formula; symmetry; theory; remark; result
niobium(III) oxide (Nb2O3); No. 15; r2SCAN + spin-orbit coupling; The undoped crystal's own electrons and holes change the coefficient by 10 μV/K or more up to 10²¹ per cm³ at 300 K, up to 10²¹ at 600 K and up to 10²¹ at 900 K, and the second set's often at heavier doping and lower temperature too. Those values, of which some even have their sign reversed, hang on the overlap, and on giving electrons and holes the same relaxation time. r2SCAN can close a real gap. HSE06 gives these bands no gap; "intrinsic electrical conductivity in the most conductive direction divided by the relaxation time at room temperature 150 ×10¹⁸ per Ω m s; intrinsic electrical conductivity in the most conductive direction divided by the relaxation time at 600 K 150 ×10¹⁸ per Ω m s; intrinsic electrical conductivity in the most conductive direction divided by the relaxation time at 900 K 150 ×10¹⁸ per Ω m s; undoped σ/τ along the second-best conducting axis at room temperature 43 ×10¹⁸ per Ω m s; undoped σ/τ along the second-best conducting axis at 600 K 43 ×10¹⁸ per Ω m s; undoped σ/τ along the second-best conducting axis at 900 K 44 ×10¹⁸ per Ω m s"
Ca4GeP4; No. 137; HSE06 + spin-orbit coupling; -; "intrinsic electrical conductivity divided by the relaxation time at 600 K 0.0024 ×10¹⁸ per Ω m s; intrinsic electrical conductivity divided by the relaxation time at 900 K 0.058 ×10¹⁸ per Ω m s"